Computed values

We ran TM on Cr4SnS8 (F-43m) and found that its DOS within ~0.4 eV of EF is 0.542 states/eV per atom, its near-EF spin polarization is -27.68 % and its largest local spin magnetic moment μ_spin is 1.115 Bohr magnetons.
When TlYO3 (R-3) is calculated with r2SCAN, the hole effective mass mh* in the (001) plane is 3.1 m0 and the hole effective mass along [001] is 3.3 m0.
We ran r2SCAN+rVV10 on BaSrMnTe3 (Pnma) and found that its mean atomic volume is 34.6 Å³ per atom.
When holes in NaAsS2 (P21/c) is calculated with HSE06 with spin–orbit coupling, the Seebeck coefficient at 900 K and a carrier concentration of 1e+18 cm⁻³ is 750 μV K⁻¹, the Seebeck coefficient at 900 K and a carrier concentration of 1e+19 cm⁻³ is 552 μV K⁻¹, the Seebeck coefficient at 900 K and a carrier concentration of 1e+20 cm⁻³ is 356 μV K⁻¹ and the Seebeck coefficient at 900 K and a carrier concentration of 1e+21 cm⁻³ is 173 μV K⁻¹.